DFT results

Sc7Co2S2 (Imm2) by HSE12s => mean density of states in a window of roughly ±0.4 eV centred on E_F 0.505 states/eV per atom
bismuthinite (bismuth sulfide) (Pnma, No. 62), uniaxially strained by -2.4% along [001] by r2SCAN+D3(BJ) => strain-induced change in total energy 2.652 meV/atom, uniaxial normal stress (compression negative) -1.433 GPa
orthorhombic Tl-2201 (Cmce, No. 64) by HSE06 => theoretical bandgap energy 0.61 eV
beryllium telluride (BeTe) (F4̄3m, No. 216), start: r²SCAN by G0W0@r2SCAN => minimum direct gap from r²SCAN-based G₀W₀ 5.02 eV, smallest vertical gap minus band gap by single-shot GW on r2SCAN orbitals 1.91 eV; vs experimental value: smallest direct gap = 4.1 eV (298 K)
PdPt₇Si₄ (I4̄2m, No. 121) by mBEEF => V/N 14.9 Å^3/atom
Ba₆Pd₂Pt (Pnnm, No. 58) by r2SCAN => V/N 44.9 Å^3/atom
Ag₃F₄ (I4̄2d, No. 122) by r2SCAN => 4d-projected electron count per Ag site in the occupied bands 9.7, mean energy of the filled silver 4d states measured from the valence band edge -1.68 eV, 2p-projected electron count per F site in the occupied bands 5.7, mean energy of the filled fluorine 2p states measured from the valence band edge -3.83 eV
HgInF (P4/nmm) by r2SCAN => avg. Bader charge (Hg) -0.13 e, avg. Bader charge (In) 0.96 e, avg. Bader charge (F) -0.83 e
artroeite (PbAl(OH)₂F₃) by r2SCAN+rVV10 => r.m.s. amplitude of vibration of lead parallel to the a axis at 298 K 0.108 Å, root mean square displacement (RMSD) of Pb along the crystallographic b axis at 298 K 0.113 Å, rms vibrational amplitude of lead in the c direction at 298 K 0.097 Å, r.m.s. amplitude of vibration of aluminum parallel to the a axis at 298 K 0.083 Å, root mean square displacement (RMSD) of Al along the crystallographic b axis at 298 K 0.106 Å, rms vibrational amplitude of aluminum in the c direction at 298 K 0.086 Å
La₃InGa₂ (P4/mmm, No. 123) by r2SCAN => principal component of the electric field gradient at the indium site -0.93 ×10²¹ V/m², EFG asymmetry parameter η at the In site 0.00, magnitude of the In quadrupole coupling constant 17.4 MHz, In NQR frequency ν_NQR (highest line) 2.90 MHz, principal component of the electric field gradient at the gallium site 0.20 ×10²¹ V/m², EFG asymmetry parameter η at the Ga site 0.00
Mg₂Ga₅Al₂ (P1̄, No. 2) by r2SCAN => elastic modulus c24 -3.8 GPa, elastic modulus c26 -0.9 GPa
Pd₂Pt₆In (Imm2, No. 44) by vdW-DF-C09 (remark: doubtful: it includes the strain energy of another functional's geometry) => heat of formation -0.19 eV atom⁻¹
ordered CdS₀.₂₅Se₀.₇₅ (R3m, No. 160) by r2SCAN => theoretical bandgap energy 1.06 eV
sinoite (disilicon dinitride oxide) by r2SCAN+D3 => bulk modulus B_0 127 GPa
Ca2WO5 (Pnma) by HSE06 => theoretical bandgap energy 4.15 eV
CaCoRhGe₂ (I4̄m2, No. 119) by r2SCAN => magnitude of the Ge quadrupole coupling constant 28.8 MHz, Ge NQR frequency ν_NQR (highest line) 4.78 MHz
BaCuIn₅ (P4/mmm, No. 123) by PBEsol => V/N 25.4 Å^3/atom
nickel dioxide (NiO₂) (P6₃/mmc, No. 194) by r2SCAN+U+rVV10 => avg. Bader charge (Ni) 1.54 e, avg. Bader charge (O) -0.77 e
ordered Sn₀.₅Ge₀.₂₅Si₀.₂₅ (Ama2, No. 40), (100)-oriented surface, H-terminated 8.5 Å slab by HISS => theoretical minimum direct band gap 1.786 eV
CaCuAu (C2/m, No. 12) by r2SCAN => V/N 20.1 Å^3/atom
HfNb₂N (P4/nmm, No. 129), biaxially strained by +3% in the (001) plane by PET-MAD-S 1.6 (machine-learned potential) => lowest ω_opt(Γ) (< 0 if imaginary) 67.40 cm-1
CaLaAl₃O₇ (P2₁, No. 4) by r2SCAN => bulk modulus B_0 119 GPa
K6HgSe4 (P63mc) by r2SCAN+rVV10 shifted to the HSE06 gap => theoretical energy difference ΔE (absorption onset minus band gap) 0.08 eV, optical absorption edge at 10 μm⁻¹ (direct transitions only) 3.07 eV, α at 589 nm (direct transitions only) 0.00 per μm, ideal solar cell efficiency for a 0.5 μm thick absorber with direct absorption only 15.5 %
La₆As₂P₃S (C2/m, No. 12) by r2SCAN+rVV10 => imaginary part of the interband dielectric function at 3 eV 7.0, imaginary part of the interband dielectric function at 5 eV 7.7
Rb₂Zn₃(P₂O₇)₂ (P2₁, No. 4) by HSE06 => theoretical bandgap energy 6.22 eV
alpha-calcium fluoride, Fᵢ–O_F pair by r2SCAN (remark: O_F–F_i(+2) has rearranged away from the named sites; O_F–F_i(+1) has rearranged away from the named sites) => trap level E_t − E_v (+/2+) -0.80 eV
TaPt₂Pd (Pmmn, No. 59) by HSE06 (remark: doubtful: it includes the strain energy of another functional's geometry) => heat of formation -0.83 eV atom⁻¹
ν-europium borate by r2SCAN => magnetic polarization J 1.18 T
Sn₂As₂Te₅ (P3̄m1, No. 164) by r2SCAN+rVV10 => layer exfoliation energy 21.2 meV Å⁻², energy per atom required to isolate a layer from the bulk 37 meV/atom, ionisation energy of the monolayer 4.60 eV
InSbF₄ (P2₁/c, No. 14) by r2SCAN+rVV10 => 5p-projected electron count per Sb site in the occupied bands 1.2, mean energy of the filled antimony 5p states measured from the valence band edge -5.12 eV, 2p-projected electron count per F site in the occupied bands 5.6, mean energy of the filled fluorine 2p states measured from the valence band edge -4.80 eV
Pd₂₀Te₇(011̄2) [R3̄] on top of TiGe₂(111) [Fddd] by r2SCAN+rVV10 => W_sep 2.52 J m⁻², shortest interatomic distance across the interface 2.41 Å, work function difference (Pd₂₀Te₇ minus TiGe₂) 0.27 eV
bcc Fe (Im-3m) by r2SCAN => real permittivity ε′ at 633 nm -0.06, imaginary relative permittivity (2nk) at 633 nm 18